{"compound": "CaMgCu2Ge2", "space_group": "No. 164", "method": "r2SCAN", "real part of the relative permittivity at 633 nm": 0.19, "dielectric loss factor ε″ at 633 nm wavelength": 6.6}
{"compound": "Hf2TaNbC4", "space_group": "No. 10", "method": "r2SCAN", "real part of the relative permittivity at 633 nm": 1.4, "dielectric loss factor ε″ at 633 nm wavelength": 5.7}